Calculated properties

compound & space group & method & result \\
\hline
Al2 Rh1 & Fm3̄m, #225 & DFT-r2SCAN & unit cell volume 197.8 Å³; number of atoms in the cell 12 \\
2H-zinc(II) sulfide & - & DFT-HSE06 & unit cell volume 79.92 Å³; number of atoms in the cell 4 \\
beryllium selenide & P3̄m1, #164 & GFN1-xTB (tight binding) & unit cell volume (4 atoms) 76.81 Å³; volume per atom 19.20 Å³ \\
L10 MnGa & - & CHGNet 0.3.0 (machine-learned potential) & unit cell volume (Z = 1) 27.36 Å³ \\
HoNi2B2C & I4/mmm & DFT-PBEsol & unit cell volume (12 atoms) 125.6 Å³; volume per atom 10.47 Å³ \\
Ir1 K1 O6 Ru1 & P312, #149 & DFT-r2SCAN & unit cell volume (Z = 1) 137.0 Å³ \\
Pb2SeO4F2 & C2/c & DFT-r2SCAN & unit cell volume (36 atoms) 546.3 Å³ \\
Ca1 Hf3 N4 & P6₃/mmc, #194 & DFT-r2SCAN & unit cell volume 195.5 Å³; number of atoms in the cell 16 \\
Cu1 In1 Sn1 & P4/nmm, #129 & MACE-MPA-0 (machine-learned potential) & unit cell volume (6 atoms) 135.4 Å³ \\
MnB & I41/amd & DFT-PBEsol & unit cell volume 128.3 Å³; number of atoms in the cell 16 \\
potassium tricyanomethide & P1̄, #2 & DFT-r2SCAN & unit cell volume (16 atoms) 286.2 Å³ \\
As1 P1 Sn2 Sr2 & Pm, #6 & DFT-PBEsol & unit cell volume 164.6 Å³; number of formula units Z 1 \\
Pb3 Se2 Sn2 Te3 & R3m, #160 & DFT-r2SCAN & unit cell volume (hexagonal axes) 949.4 Å³; number of formula units Z 3 \\
CrMn & Pm-3m & DFT-r2SCAN & unit cell volume 28.20 Å³; number of atoms in the cell 2 \\
β-tantalum heminitride & - & DFT-PBEsol & unit cell volume (9 atoms) 118.1 Å³ \\
H2 O4 Sc1 Tl1 & Pm, #6 & r²SCAN+rVV10 & unit cell volume (Z = 1) 90.88 Å³; volume per atom 11.36 Å³ \\
Ag2 Ge4 Hf1 Nb1 & Imma, #74 & DFT-PBEsol & unit cell volume (32 atoms) 537.9 Å³; volume per atom 16.81 Å³ \\
C2 Cl1 F1 La2 N4 & Pm, #6 & DFT-PBEsol & unit cell volume (10 atoms) 148.5 Å³; volume per atom 14.85 Å³ \\
B2 PdCu & - & rev-vdW-DF2 & unit cell volume (Z = 1) 26.63 Å³; volume per atom 13.31 Å³ \\
Hf1 Ru2 Sb2 Zr1 & R3m, #160 & PET-OMAD-S (machine-learned potential) & unit cell volume (hexagonal axes) 366.5 Å³; number of formula units Z 3 \\
Al1 Ga1 In2 N5 Sc1 & Cm, #8 & r²SCAN+D3(BJ)-ATM+SOC & unit cell volume (20 atoms) 264.4 Å³; volume per atom 13.22 Å³ \\
BaBi2 & P21/m & DFT-r2SCAN & unit cell volume (6 atoms) 230.8 Å³ \\
Au2 Co1 La5 & Pbam, #55 & DFT-r2SCAN & unit cell volume (Z = 2) 465.3 Å³ \\
Nb1 Ni5 Ru1 W1 & Pmm2, #25 & PET-OMat-S (machine-learned potential) & unit cell volume 101.0 Å³; number of atoms in the cell 8 \\